First-principles data

Formula, Space group, Functional, Remark, Result
pyrite-type manganese ditelluride, -, revPBE, -, cell volume (12 atoms) 331.6 Å³
Ag2SiSeTe2, "Cmc21, No. 36", DFT-PBEsol, -, cell volume (Z = 4) 658.2 Å³
ZnRhSc2, "Pmma, No. 51", DFT-r2SCAN, -, cell volume (8 atoms) 139.8 Å³
TiWSi3C5, "P3m1, No. 156", PET-OMat-S (machine-learned potential), -, cell volume 115.6 Å³; number of atoms in the cell 10
Cs2Rb3AuP2, P63/mmc, r2SCAN+rVV10, -, cell volume (16 atoms) 593.1 Å³
SrGe5Te6, "C2/m, No. 12", DFT-HSE06, -, cell volume (24 atoms) 694.5 Å³; volume per atom 28.94 Å³
CdInAlO4, R3m, MACE-MPA-0 (machine-learned potential), -, cell volume (hexagonal axes) 266.4 Å³; number of formula units Z 3
CoNiMn2, P-6m2, DFT-HSE06, "doubtful: the run may have ended in a false, metastable or unconverged electronic or spin state", cell volume 80.40 Å³; number of atoms in the cell 8
AlInN2, "R-3m, No. 166", DFT-PBE, -, cell volume (hexagonal axes) 128.6 Å³; number of formula units Z 3
CuZr2Hf, "P4/mmm, No. 123", MS-PBEl, -, cell volume (Z = 1) 79.40 Å³; volume per atom 19.85 Å³
Sr2TiO9P2, "Cc, No. 9", DFT-r2SCAN, -, cell volume (Z = 4) 682.1 Å³; volume per atom 12.18 Å³
LiNa5Cl3Br3, "P1, No. 1", DFT-HSE06, -, cell volume (12 atoms) 369.3 Å³
diruthenium trisilicide, "Pbcn, No. 60", DFT-PBEsol, -, cell volume 543.6 Å³; number of atoms in the cell 40
AlCuSc2, "Fm-3m, No. 225", r2SCAN+rVV10, -, cell volume (Z = 4) 293.0 Å³
Zn10MgLa, "Pmmm, No. 47", DFT-r2SCAN, -, cell volume (Z = 1) 203.5 Å³
nitrosyl bromide, "P21/c, No. 14", rev-vdW-DF2, -, cell volume 245.3 Å³; number of formula units Z 4